| compound | space group | case | method | electron work function [eV] |
|---|---|---|---|---|
| Ti10GeSb6 | P-31m | (0001) surface | r2SCAN | 3.6 |
| LaMgPtGe2 | I-4m2 | (001) surface, ending in half a plane of La over Ge | r2SCAN | 2.5 |
| Hf2NbC3 | I4/mmm | (001) surface, 13.6 Å film | LDA | 3.9 |
| orthorhombic W$_2$Fe$_6$C | Pmmm, No. 47 | (120) surface | r2SCAN | 4.3 |